{"formula": "Sc₂MgS₃", "sg": "Immm, No. 71", "xc": "DFT-r2SCAN", "net spin moment [μB per atom]": 0.0}
{"formula": "rock-salt barium sulfide", "xc": "r2SCAN+rVV10", "net spin moment [μB per atom]": 0.0}